r²SCAN run on InAsO4 (indium orthoarsenate) [C2221] finished: volume of the conventional unit cell (Z = 4) = 355.1 Å³, volume per atom = 14.79 Å³
r²SCAN run on AuPd2InSn2 [P-3m1] finished: volume of the conventional unit cell (Z = 1) = 121.2 Å³
r²SCAN+rVV10 run on Co3TiS5 [C2/m] finished: volume of the conventional unit cell (36 atoms) = 531.0 Å³
optB86b-vdW run on YInSe3 [R3m] finished: volume of the conventional unit cell (hexagonal axes) = 429.6 Å³, number of formula units Z = 3
r²SCAN run on Hf2ZrCo2Si3 [Cmcm] finished: volume of the conventional unit cell = 486.1 Å³, number of atoms in the cell = 32
PET-MAD-S 1.6 (machine-learned potential) run on Nb3Sb [Pm-3n] finished: volume of the conventional unit cell (8 atoms) = 148.0 Å³
PET-OMat-S (machine-learned potential) run on InGaN2 [I-42d] finished: volume of the conventional unit cell = 220.3 Å³, number of formula units Z = 4, volume per atom = 13.77 Å³
r²SCAN+rVV10 run on α-germanium(II) selenide finished: volume of the conventional unit cell (8 atoms) = 189.8 Å³
r²SCAN run on Cr5Rh6Ga [Immm] finished: volume of the conventional unit cell (Z = 2) = 326.4 Å³
HSE run on TlCN [P4/nmm] finished: volume of the conventional unit cell (Z = 2) = 128.3 Å³
Stillinger-Weber (force field) run on Zn2SeTe [P3m1] finished: volume of the conventional unit cell = 102.6 Å³, number of atoms in the cell = 4
LDA run on InAl2P2Bi [I-4m2] finished: volume of the conventional unit cell (Z = 2) = 301.4 Å³
GGA-PBEsol run on PrAs (praseodymium monoarsenide) [Fm-3m] finished: volume of the conventional unit cell = 207.2 Å³, number of atoms in the cell = 8
GGA-PBEsol run on SbFeO3 [Pnma] (remark: not the ground state; doubtful) finished: volume of the conventional unit cell (Z = 4) = 223.4 Å³
PET-OMat-S (machine-learned potential) run on SnSi3C2Ge2 [P3m1] finished: volume of the conventional unit cell = 128.5 Å³, number of atoms in the cell = 8
r²SCAN run on Cr6Co3NiSi2C2 [R-3m] finished: volume of the conventional unit cell (hexagonal axes) = 886.2 Å³, number of formula units Z = 6
r²SCAN run on LaGd2In3 [P4/mmm] finished: volume of the conventional unit cell (6 atoms) = 167.3 Å³
HSEsol run on Cu3Sn2Si3P6 [I-43m] finished: volume of the conventional unit cell (56 atoms) = 985.6 Å³
PET-MAD-S 1.6 (machine-learned potential) run on Hf3CN2 [P-3m1] finished: volume of the conventional unit cell (6 atoms) = 71.75 Å³
r²SCAN run on La3NiSe4 [I-42d] finished: volume of the conventional unit cell (Z = 4) = 784.6 Å³
r²SCAN+rVV10 run on RbCoGe2O6 [R3] finished: volume of the conventional unit cell (hexagonal axes, Z = 3) = 421.5 Å³, volume per atom = 14.05 Å³
r²SCAN run on SrC2 [C2/m] finished: volume of the conventional unit cell (Z = 4) = 232.8 Å³
r²SCAN run on Hg3Zn3Se5Te [P3m1] finished: volume of the conventional unit cell (Z = 1) = 324.9 Å³
HSE03 run on ScPdCuGe2 [I-4m2] finished: volume of the conventional unit cell = 165.4 Å³, number of formula units Z = 2